Task: estimate the DFT-r2SCAN result for intermetallic CrPd14In (space group P4/mmm, no. 123).
Answer: site moments (Cr) 3.35 μB

Q: What does r²SCAN+U give for Pa3PuO8 (protactinium plutonium oxide) (space group Pm-3m, no. 221)?
A: The site moments (Pa) is 0.52 μB and the site moments (Pu) is 4.43 μB.

Q: What does DFT-r2SCAN give for Na5Eu4Si4O16F (space group I-4, no. 82)?
A: The site moments (Eu) is 5.95 μB.

Task: estimate the DFT-r2SCAN result for HfTi2MnCo8 (space group R3m).
Answer: site moments (Hf) -0.30 μB and site moments (Mn) 3.75 μB

Q: What does DFT-r2SCAN give for intermetallic Nb6VCr (space group I4/mmm, no. 139)?
A: The site moments (V) is 1.32 μB and the site moments (Cr) is -2.02 μB.

Task: estimate the DFT-r2SCAN result for intermetallic NiIr3 (space group C2/m, no. 12).
Answer: site moments (Ni) 0.69 μB

Task: estimate the r²SCAN+rVV10 result for K2NbBr2Cl4 (space group C2/m, no. 12).
Answer: site moments (Nb) 0.63 μB

Q: What does DFT-r2SCAN give for Co7Pt (space group Fm-3m)?
A: The site moments (Pt) is 0.36 μB.

Q: What does r²SCAN+U give for Ca2MoF8 (calcium molybdenum fluoride) (space group C2/m, no. 12)?
A: The site moments (Mo) is 1.15 μB.

Task: estimate the DFT-r2SCAN result for LaScP (lanthanum scandium phosphide) (space group P4/nmm, no. 129).
Answer: site moments (La) 0.24 μB and site moments (Sc) 0.19 μB

Task: estimate the DFT-r2SCAN result for La4Ni3RuSi4 (lanthanum nickel ruthenium silicide) (space group P-4m2, no. 115).
Answer: site moments (Ru) 0.18 μB

Task: estimate the DFT-r2SCAN result for Na2Cu(SO4)2·2H2O (space group P21/c).
Answer: site moments (Cu) 0.73 μB